Sr4Pd3Ag (Pmm2) by r2SCAN meta-GGA (remark: metallic, and in good metals electrons carry most of the heat) → ratio of bulk modulus to shear modulus 2.06, longitudinal speed of sound 3.38 km s⁻¹, speed of sound (transverse waves) 1.83 km s⁻¹, average sound speed v_avg 2.05 km s⁻¹, Debye temperature θD 200 K, theoretical minimum κL 0.42 W m-1 K-1
NaPO3NH3 (P63), C on N's site by r²SCAN with HSE06 band edges → ZPL energy for electron capture by the 0 charge state 4.79 eV, dFC (electron capture, initial charge state 0) 3.28 eV, average vibrational quantum for electron capture by a centre of charge 0 121 meV, S (Huang–Rhys, lower bound) for e⁻ capture at q = 0 27.1, classical barrier for nonradiative electron capture in the 0 charge state 0.17 eV, Eem (radiative e⁻ capture, initial charge 0) 1.51 eV
alpha-Al2O3 (R-3c), H interstitial defect complexed with an Al-site vacancy (H_i–V_Al) by HSE06 hybrid DFT (remark: the host may rearrange around v_Al–H_i(-4); v_Al–H_i(-4) may not be converged) → metastable trap level Et − Ev (3-/4-) 5.83 eV, metastable trap depth Ec − Et (3-/4-) 2.28 eV
Sc2Co3PtAg2 (Fmmm) by r2SCAN meta-GGA → crystal density 9.319 g/cm^3, average nearest-neighbor distance 2.767 Å, lattice parameter a 7.801 Å, cell parameter along the b axis 7.850 Å, c-axis length 7.886 Å, mean interatomic distance between platinum and its 12 nearest neighbouring atoms 2.774 Å
PdGeS3 (C2/m), Ge on Pd's site by r²SCAN+rVV10 with HSE06 band edges (remark: further charges may be stable) → trap level Et − Ev (2+/+) 0.08 eV, trap depth Ec − Et (2+/+) 2.14 eV, trap level Et − Ev (+/0) 0.86 eV, trap depth Ec − Et (+/0) 1.37 eV
Hf2CuGa2 (C2/m) by r2SCAN meta-GGA → Hf 5d orbital occupancy per atom 3.0, Hf 5d-band center vs. EF (occupied states) -2.01 eV, Cu 3d orbital occupancy per atom 9.6, Cu 3d-band center vs. EF (occupied states) -3.63 eV, Ga 4s orbital occupancy per atom 1.1, Ga 4s-band center vs. EF (occupied states) -7.04 eV
Ba2WO5 (Pnma), Ba-site vacancy (VBa), growth environment most conducive to this defect, lattice site 4c (0.02, 0.25, 0.21) by r²SCAN with HSE06 band edges (remark: further charges may be stable) → defect formation energy ΔHD,q (q = +2, EF = EV) 1.42 eV, defect formation energy ΔHD,q (q = 0, EF = EV) 3.26 eV, defect formation energy ΔHD,q (q = -1, EF = EV) 4.38 eV, defect formation energy ΔHD,q (q = -2, EF = EV) 5.38 eV
Fe2ScOsO8 (Cmmm) by r²SCAN+U → O 2p orbital occupancy per atom 4.9, VBM-referenced center of mass of the occupied O 2p partial DOS -3.38 eV
Ti2Sn (I4/mmm), +2.4% [001]/[100] shear strain by WC → average DOS within approximately ±0.2 eV of the Fermi level 1.092 states/eV per atom, average vF 1.857 10⁵ m/s
single-layer MoSe2 on a TiC(100) electrode by r²SCAN+rVV10 → unrelaxed work of adhesion 0.446 J/m², vertical separation dz at the interface 3.212 Å, contact work function 4.632 eV, vacuum level shift on adding the 2D layer -0.063 eV
TlCuHgS2 (P2/c) by r²SCAN+rVV10 → calculated Eg^dir (with SOC) 1.09 eV
HfGaAl2 (I4/mmm) by r²SCAN-L → average volume per atom 17 Å^3/atom
AgMg4V3O12 (I-42d), temperature: 300 by Boltzmann equation in PET-MAD, on a structure that the potential relaxed and DFT didn't → mean lattice thermal conductivity κL at room temperature (BTE, machine learning potential) 3.02 W m-1 K-1, BTE-calculated κ_latt in the direction of easiest heat flow at room temperature (ML interatomic potential) 3.35 W m-1 K-1, κL along the lowest-κ direction at room temperature (MLIP, BTE) 2.35 W m-1 K-1, highest-to-lowest directional ratio of lattice thermal conductivity κl at room temperature obtained by solving the BTE with a machine learning potential (MLP) 1.43, mean phonon thermal conductivity κph at room temperature for isotopically pure material (Boltzmann transport, machine-learned force field) 3.03 W m-1 K-1, mean relative phonon linewidth at room temperature (BTE, machine-learning potential) 2.37 %
TaNbCo6Al4 (I4/mmm), -2.25% biaxial strain in the (001) plane, other dimensions held by MACE-MPA-0 (machine-learned potential) → lowest zone-center optical phonon frequency (negative if imaginary) 102.8 cm-1
Ni3Sn4 (C2/m) by r2SCAN meta-GGA → magnetic moment 0.0 μB/atom
CaAuSn (Imm2) by r2SCAN meta-GGA → absorption cross section per particle volume (C_abs/V) for a small sphere immersed in water, 400 to 700 nm 14 μm²/μm³, absorption cross section per particle volume (C_abs/V) for a small sphere immersed in water, 700 to 1350 nm 4.8 μm²/μm³